DFT results

Yb₂CoH₅ (space group No. 107); DFT-r2SCAN; unit-cell volume 163.7 Å³; number of formula units Z 2
four-layer hexagonal BaRuO₃; DFT-PBEsol; unit-cell volume 266.3 Å³; number of formula units Z 4; volume per atom 13.32 Å³
WPtNi (space group No. 107); vdW-DF3-opt1; unit-cell volume (6 atoms) 82.36 Å³
Y₃CuSe₆ (space group No. 2); DFT-r2SCAN; unit-cell volume (Z = 1) 253.0 Å³